r²SCAN predicts that the (010) surface of NbRh (P21/m) (11.4 Å film) has an electron work function of 4.50 eV. DFT-LDA predicts that the (101) surface plane of MoCr8 (I4/mmm) (8.1 Å film) has an electron work function of 3.89 eV. Experiment gives Nb3B4 (Immm) a work function of 3.89 eV (298 K). r²SCAN predicts that the (011) surface plane of Nb3B4 (Immm) (outermost layer half a plane of Nb, subsurface Nb and Nb) has an electron work function of 3.95 eV. r2SCAN+rVV10 gives the (001) surface plane of CrSnSe3 (P21/m) (outermost layer Se, subsurface Se and Sn) an electron work function of 5.44 eV. r²SCAN gives the (100) surface plane of Pd4Se (P-421c) (outermost layer Pd, subsurface Pd and Pd) an electron work function of 4.78 eV. r²SCAN gives the (101) surface of DyCoGa5 (P4/mmm) (ending in Ga over Ga and CoGa) an electron work function of 4.53 eV. r²SCAN predicts that the (010) surface plane of Sc4AgAl3 (Pmmm) (outermost layer Sc2AgAl, subsurface Sc2Al2) has an electron work function of 3.83 eV. r²SCAN gives the (111) surface plane of MgCu2-type ZrFe2 (outermost layer half a plane of Zr, subsurface 3 Fe) an electron work function of 3.19 eV.